Calculated properties

[r2SCAN+rVV10] Li3O4V [Pmn2_1]: unit cell volume (16 atoms) = 165.3 Å³
[r2SCAN+rVV10] BeF4Li2 [Pnma]: volume of the conventional unit cell = 345.5 Å³, number of atoms in the cell = 28
[r2SCAN+U] Fe4O5 [Cmcm]: unit cell volume = 361.4 Å³, number of atoms in the cell = 36
[r2SCAN] Ni3Pt2 [P4mm]: unit cell volume (20 atoms) = 253.4 Å³
[r2SCAN] BiNaTl2 [P4_2/mmc]: conventional cell volume = 239.9 Å³, number of formula units Z = 2
[SCAN] C3Ge [P-4m2]: volume of the conventional unit cell = 34.18 Å³, number of atoms in the cell = 4
[PBEsol] B6PtRh5 [R32]: unit cell volume (hexagonal axes, Z = 3) = 363.6 Å³, volume per atom = 10.10 Å³
[r2SCAN] La2OSc2Sn2 [I4/mmm]: unit cell volume (14 atoms) = 342.2 Å³
[r2SCAN+rVV10] Mg3In2S6 [R3]: unit cell volume (hexagonal axes) = 803.6 Å³, number of atoms in the cell = 33
[PBE] BaGe3Pt [I4mm]: unit-cell volume (10 atoms) = 221.5 Å³
[HSE06] HfO3Pb [Amm2]: cell volume V (Z = 2) = 143.7 Å³
[r2SCAN] SrTiN2 [P4/nmm]: conventional cell volume (Z = 2) = 116.7 Å³
[r2SCAN+rVV10] B3FH4Mg4O6 [P2_1/c]: unit-cell volume (Z = 4) = 634.3 Å³
[PBEsol] FeCr2O4 [Fd-3m]: volume of the conventional unit cell = 562.8 Å³, number of atoms in the cell = 56
[PBEsol] Zr8Ru3Zn [P4/mmm]: conventional cell volume = 225.3 Å³, number of formula units Z = 1, volume per atom = 18.78 Å³
[r2SCAN] AuCa [Pm-3m]: unit cell volume = 46.88 Å³, number of formula units Z = 1
[r2SCAN] NiRuSc2 [P4/mmm]: volume of the conventional unit cell (Z = 1) = 63.68 Å³, volume per atom = 15.92 Å³
[PBE] antiperovskite CCo3Mg [Pm-3m]: conventional cell volume (5 atoms) = 53.64 Å³, volume per atom = 10.73 Å³
[PBEsol] As2MnNb [P-3m1]: unit cell volume = 63.47 Å³, number of formula units Z = 1
[PBEsol] Al3As2Sb [Imm2]: volume of the unit cell (12 atoms) = 298.0 Å³
[BEEF-vdW] BiGa2Sb2 [Cmc2_1]: unit cell volume = 1336 Å³, number of formula units Z = 8
[r2SCAN] Ba3N3Rh [P6_3/m]: conventional cell volume (Z = 2) = 316.4 Å³
[MACE-MPA-0 (a learned potential that was trained on PBE), at its own relaxed structure and not DFT's] B33 HfPt [Cmcm]: unit-cell volume (Z = 4) = 151.2 Å³, volume per atom = 18.90 Å³
[PET-OMAD-S (machine-learned potential)] Cd3SeSnTe3 [R3m]: cell volume V (hexagonal axes) = 638.7 Å³, number of atoms in the cell = 24
[LDA] ordered Ta1.5Nb0.5Ni [Fmm2]: cell volume = 358.5 Å³, number of atoms in the cell = 24
[r2SCAN] Cl6Na3Rh [P-31c]: volume of the unit cell = 480.2 Å³, number of atoms in the cell = 20, volume per atom = 24.01 Å³
[r2SCAN] BC3Th4 [Pm-3m]: unit cell volume = 156.8 Å³, number of atoms in the cell = 8
[HSE06] Br5CsMgRb2 [Immm]: cell volume V (Z = 2) = 683.5 Å³
[optB88-vdW] AlNi [R-3m]: unit cell volume (hexagonal axes) = 75.41 Å³, number of atoms in the cell = 6
[r2SCAN] Co2Al3 [I4/mmm]: volume of the conventional unit cell (Z = 2) = 121.9 Å³
[BLYP] AsTa [I4_1md]: conventional cell volume = 148.5 Å³, number of formula units Z = 4
[PBE] Ni3RhAl4 [Im-3m]: unit cell volume = 201.3 Å³, number of atoms in the cell = 16